First-principles data

Task: estimate the r2SCAN result for the Pd-Cu-Au compound Pd₂CuAu₂ in No. 12.
Answer: bulk over shear modulus 4.53, longitudinal sound speed 3.86 km/s, transverse sound speed 1.60 km/s, mean sound speed 1.81 km/s, Debye temperature 216 K and minimum lattice thermal conductivity 0.64 W/(m K)